Calculated properties

crystal & space group & functional & volume of the conventional unit cell (Z = 2) [Å³] \\
\hline
AgYCaS$_3$ & P$\bar{3}$m1, #164 & r²SCAN & 283.3 \\